compound	functional	AFQMC correction to the cohesive energy [eV atom⁻¹]
CuPt-ordered GaAlAs2	AFQMC on cohesion (against r2SCAN)	0.07